Computed values

- orthorhombic niobium platinum silicide NbPtSi in Pnma: r2SCAN unit-cell volume (Z = 4) 182.3 Å³
- BaRhO6Br in P312: HSE06 unit cell volume 128.0 Å³, number of atoms in the cell 9
- tetragonal titanium vanadium germanide TiVGe in P4/nmm: r2SCAN+D3(BJ) unit cell volume (6 atoms) 88.11 Å³, volume per atom 14.69 Å³
- monoclinic Ir₂Ru₂La₂AsP₃ in C2: HSE06 unit cell volume 360.6 Å³, number of formula units Z 2